r2SCAN+D4 predicts that As₂Au₃Ba₆Sb in Immm has a unit cell volume of 778.5 Å³ and a number of atoms in the cell of 24.
r2SCAN meta-GGA predicts that In2Al3As3Bi2 in Imm2 has a unit cell volume (20 atoms) of 569.8 Å³.
r2SCAN meta-GGA predicts that 3R-CuO₂Rh has a unit cell volume (hexagonal axes, Z = 3) of 140.3 Å³ and a volume per atom of 11.69 Å³.
r2SCAN meta-GGA predicts that Ag₄Ge₈Hf₃Nb in I4mm has a unit cell volume (32 atoms) of 559.9 Å³.
r2SCAN meta-GGA predicts that CCr₃N in Cmcm has a unit cell volume (Z = 4) of 190.4 Å³.
PET-OMAD-S (machine-learned potential) gives As₆Ga₅Sb in Pmm2 a unit cell volume (Z = 1) of 291.5 Å³.
TM predicts that AlCTi in P4/nmm has a unit cell volume of 72.38 Å³, a number of atoms in the cell of 6 and a volume per atom of 12.06 Å³.
r2SCAN meta-GGA predicts that Hg₃MgSeTe₃ in Cm has a unit cell volume of 536.6 Å³, a number of formula units Z of 2 and a volume per atom of 33.54 Å³.
DFT (PBEsol) gives β-N₃Na a unit cell volume (hexagonal axes) of 175.7 Å³, a number of formula units Z of 3 and a volume per atom of 14.64 Å³.
MACE-MPA-0 (machine-learned potential) predicts that HfLi₂Na₂O₄ in P-1 has a unit cell volume (Z = 1) of 111.4 Å³ and a volume per atom of 12.38 Å³.
r2SCAN+rVV10 predicts that CaMg₂Sb₂ in P-3m1 has a unit cell volume (5 atoms) of 140.7 Å³.
r2SCAN meta-GGA gives Cu₂Sb in P4/nmm a unit cell volume of 96.84 Å³ and a number of formula units Z of 2.
HSEsol gives Cu₃HfS₂Se₂ in Cmm2 (remark: doubtful: it relaxed to a cell whose proportions differ from the given one's by over 8%) a unit cell volume of 344.0 Å³ and a number of formula units Z of 2.
DFT (PBE) gives PbPd₄Si in Pmmn a unit cell volume (Z = 2) of 202.1 Å³.
r2SCAN+D3(BJ) gives OZn in F-43m a unit cell volume of 94.08 Å³, a number of formula units Z of 4 and a volume per atom of 11.76 Å³.
DFT (PBEsol) gives RbAuTe in Pmma a unit cell volume (6 atoms) of 213.0 Å³.